Simulation summary

formula  space group  case  method  calculated band-gap bowing [eV]
PbTe₀.₁₁₄Se₀.₈₈₆  #225  random-alloy phase  HSE06  0.02